Computed values

Ta2Ca3O8 (C2/c) by r²SCAN -> Fröhlich coupling constant α for holes 6.52, mean polar LO phonon energy 71 meV
DyCuS2 (Pnma) by r²SCAN -> Fröhlich coupling constant α for holes 1.42, h⁺ polaron binding energy 47 meV, hole effective mass including the polaron correction 1.1 m0, mean polar LO phonon energy 33 meV
Bi3Ba4KO (I4/mcm) by r2SCAN+rVV10 and r2SCAN -> Fröhlich coupling constant α for holes 3.11, h⁺ polaron binding energy 56 meV, hole effective mass including the polaron correction 5.3 m0, mean polar LO phonon energy 17 meV
Ti4Y2O11 (C2/c) by r²SCAN -> Fröhlich coupling constant α for holes 5.07, h⁺ polaron binding energy 420 meV, mean polar LO phonon energy 77 meV
Al2ScF9 (P-3m1) by r²SCAN -> Fröhlich coupling constant α for holes 9.13, mean polar LO phonon energy 72 meV